First-principles data

Within GGA-PBEsol, Ga2SiGeO6 in P31m, trigonal is found to have a unit cell volume of 120.7 Å³, a number of formula units Z of 1 and a volume per atom of 12.07 Å³.
Within r²SCAN, sodium thorium neptunium nitride (Na3Th2NpN6) in C2/m, monoclinic is found to have a unit cell volume (24 atoms) of 382.6 Å³ and a volume per atom of 15.94 Å³.
tin magnesium fluoride (SnMg2F6) in P-62m, hexagonal was studied in PET-OMat-S (machine-learned potential), where its unit cell volume equals 127.7 Å³, its number of formula units Z equals 1 and its volume per atom equals 14.19 Å³.
intermetallic PdAu in R-3m, rhombohedral was studied in GGA-PBE, where its unit cell volume (hexagonal axes, 6 atoms) equals 100.5 Å³.